{"formula": "beryllium copper tin selenide (BeCu₂SnSe₄)", "sg": "Ama2, No. 40", "xc": "GGA-PBEsol", "remark": "doubtful: it relaxed to a cell whose proportions differ from the given one's by over 8%", "cell volume [Å³]": 679.0, "number of atoms in the cell": 32}